We ran hybrid DFT (HSE06) on NaInTe$_{2}$ in #140 and found that its total spin moment per formula unit is 0.00 μB.

When Ba3P4 in Fdd2 is calculated with DFT (r2SCAN), the magnetic moment is 0.00 μB/formula unit.

When Cr$_{8}$B in #47 is calculated with DFT (r2SCAN), the net magnetic moment is 0.55 μB per formula unit.

When Zn$_{2}$CoSiO$_{5}$ in #12 is calculated with r²SCAN+U, the magnetic moment is 0.00 μB/formula unit.

We ran DFT (r2SCAN) on Sr$_{4}$F$_{9}$ in #139 and found that its net moment m per formula unit is 1.00 μ_B.

When Cr$_{3}$Zr$_{4}$S$_{8}$ in #164 is calculated with DFT (r2SCAN), the magnetic moment is 11.54 μB per formula unit.

When AgHgVO$_{4}$ in #7 is calculated with DFT (r2SCAN), the total spin moment is 0.00 μB per formula unit.

When NiRhAl$_{2}$ in #225 is calculated with DFT-PBEsol, the net magnetic moment is 0.00 μB per formula unit.

When Cu$_{2}$MnTe$_{2}$ in #12 is calculated with r²SCAN+rVV10, the net moment per formula unit is 0.00 μB.

We ran DFT (r2SCAN) on YWN3 in R3c and found that its total spin moment is 0.00 μB/formula unit.

When CoPd in #164 is calculated with DFT (r2SCAN) (remark: the magnetic order is undecided), the magnetic moment is 2.3 μB/formula unit.

When PdZn$_{3}$ in #139 is calculated with DFT (r2SCAN), the magnetic moment is 0.00 μB/formula unit.

When Sc2Au in Pnma is calculated with DFT (r2SCAN), the magnetic moment per formula unit is 0.00 μB.

We ran DFT (r2SCAN) on La2CoOs3B4 in C2 and found that its net magnetic moment is 0.00 μB per formula unit.

We ran DFT-PBEsol on Cd$_{3}$MgCu$_{2}$O$_{6}$ in #157 (remark: another spin order may be lower) and found that its net moment per formula unit is 2.00 μB.

We ran DFT-PBEsol on IrRu$_{2}$Co in #187 (remark: doubtful; another spin order may be lower) and found that its magnetic moment is 1.11 μB per formula unit.

When Fe2PdNi5 in Pmmm is calculated with DFT-PBEsol (remark: another spin order may be lower), the magnetic moment is 9.34 μB/formula unit.

When SbAsS3 in Pnma is calculated with r²SCAN+rVV10, the total moment μ$_{tot}$ is 0.00 μB per formula unit.

We ran DFT (r2SCAN) on Sc$_{3}$Cu$_{2}$Ga in #164 and found that its total magnetic moment is 0.00 μB per formula unit.

When L10 iron palladium in #123 is calculated with BLYP, the magnetic moment per formula unit is 3.21 μB.

We ran r²SCAN+U+rVV10 on Cr$_{2}$XeF$_{10}$ in #2 and found that its magnetic moment is 2.00 μB per formula unit.

We ran PBE+U on GdAsO$_{3}$ in #14 and found that its magnetic moment is 7.0 μB per formula unit.

When CaNi$_{2}$Si$_{2}$ in #139 is calculated with DFT (r2SCAN), the magnetic moment per formula unit is 0.00 μB.

When SrPt$_{2}$Ge$_{2}$ in #129 is calculated with DFT (r2SCAN), the net moment is 0.00 μB/formula unit.